Computed values

At the r²SCAN level, orthorhombic Co$_2$PtCu$_2$ (#51) shows a bulk modulus of 202 GPa.
At the r²SCAN level, rhombohedral Sc$_2$SbSe (#166) shows a bulk modulus of 76 GPa.
At the SevenNet-0+D3(BJ) (machine-learned potential) level, orthorhombic ordered Cd$_{0.6}$Mg$_{0.4}$Se (#44) shows a bulk modulus of 49 GPa.
According to r2SCAN+rVV10, cubic La$_3$SiBr$_3$ (#214) has a bulk modulus of 35 GPa.
At the r²SCAN level, monoclinic LiAgAu$_2$Ti$_2$O$_6$ (#5) shows a bulk modulus of 131 GPa.
At the r²SCAN level, Ca3AgAl3Si2 (P-62m) shows a bulk modulus of 67 GPa.
At the PBEsol level, monoclinic MoCuCo (#11) shows a bulk modulus of 248 GPa.
At the r²SCAN level, tetragonal SrPd$_2$Ag$_4$ (#139) shows a bulk modulus of 92 GPa.
At the r2SCAN+rVV10 level, CsYbI3 (Pnma) shows a bulk modulus of 19 GPa.
According to r²SCAN, cubic Mn$_3$Co$_8$Si$_5$ (#221) has a bulk modulus of 238 GPa.
According to r2SCAN+rVV10, Ba2PbBi2 (Immm) has a bulk modulus of 36 GPa.
At the r²SCAN level, tetragonal LuScPd (#141) shows a bulk modulus of 89 GPa.
At the r²SCAN level, Pd3Pt2GaI2 (I-4m2) shows a bulk modulus of 29 GPa.
According to r²SCAN, MnAl30GeO48 (P1) has a bulk modulus of 252 GPa.
At the r²SCAN level, monoclinic Zr$_3$ZnIn (#11) shows a bulk modulus of 105 GPa.
At the r²SCAN level, tetragonal Y$_5$IrCu$_4$ (#123) shows a bulk modulus of 82 GPa.
According to r2SCAN+U, tetragonal Sr$_3$MnTiO$_7$ (#107) has a bulk modulus of 153 GPa.
At the r²SCAN level, tetragonal Zr$_2$CoNiSb$_2$ (#115) (using the Zr$_2$CoNiBi$_2$ cell parameters) shows a bulk modulus of 105 GPa.
According to r²SCAN, GaNbO4 (P2/c) has a bulk modulus of 214 GPa.
According to r²SCAN, La2Zn7Al (P-4m2) has a bulk modulus of 77 GPa.
According to r2SCAN+rVV10, triclinic Ti$_2$Sn$_2$WMoO$_{14}$ (#2) has a bulk modulus of 107 GPa.
According to r2SCAN+U, orthorhombic MgMo$_2$O$_5$ (#63) has a bulk modulus of 167 GPa.
At the PBEsol level, monoclinic Al$_3$GaS$_4$Se$_2$ (#8) shows a bulk modulus of 29 GPa.
According to r²SCAN, tetragonal Ca$_2$GeN$_2$ (#135) has a bulk modulus of 86 GPa.
At the r2SCAN+U level, tetragonal SrLaFeO$_4$ (#107) shows a bulk modulus of 151 GPa.
At the revPBE+D3, Reuss's bound, as under hydrostatic pressure level, Cs2W3O9(TeO3) (P63) shows a bulk modulus of 39 GPa.
According to r2SCAN+rVV10, monoclinic Y$_4$GeSiTe$_2$ (#10) has a bulk modulus of 66 GPa.
At the r²SCAN level, tetragonal Ti$_2$CoSi$_2$ (#127) shows a bulk modulus of 177 GPa.
According to r²SCAN, orthorhombic In$_2$RhS$_4$ (#74) has a bulk modulus of 76 GPa.
At the r²SCAN level, orthorhombic ordered HfGa$_{0.5}$Al$_{0.5}$ (#38) shows a bulk modulus of 128 GPa.
At the r²SCAN level, tetragonal Sc$_2$MgPd$_4$Ga (#123) shows a bulk modulus of 125 GPa.
At the PBEsol level, cubic HfSb (#198) shows a bulk modulus of 121 GPa.